Simulation summary

Q: What does HSE give for Ba2LaAlS5 (space group Cmc21)?
A: The calculated VBM–CBM gap is 2.97 eV.